rSCAN predicts that hexagonal Ti$_2$PtAuIn$_2$ (No. 187) has a unit-cell volume of 107.3 Å³ and a number of formula units Z of 1. WC gives monoclinic Cs$_2$LaBiTe$_4$ (No. 10) a unit-cell volume (8 atoms) of 326.6 Å³ and a volume per atom of 40.82 Å³. DFT (r2SCAN) predicts that rhombohedral Hf$_{21}$TlSn$_3$GeC$_{14}$Sb$_{10}$ (No. 146) has a volume of the conventional unit cell (hexagonal axes) of 3135 Å³ and a number of formula units Z of 3. DFT (PBE) predicts that cubic FeSiAs (No. 216) has a unit cell volume (12 atoms) of 174.8 Å³. SCAN gives LiGaS2 (R-3m) a conventional cell volume (hexagonal axes) of 197.4 Å³ and a number of atoms in the cell of 12. hybrid DFT (HSE06) predicts that monoclinic Ga$_3$AlN$_2$As$_2$ (No. 8) has a unit cell volume of 259.4 Å³, a number of formula units Z of 2 and a volume per atom of 16.21 Å³. DFT (r2SCAN) predicts that KZnAs (P-6m2) has a unit-cell volume (Z = 1) of 79.17 Å³. DFT (PBE) predicts that tetragonal AgTe$_2$Se (No. 139) has a cell volume V of 211.1 Å³ and a number of formula units Z of 2.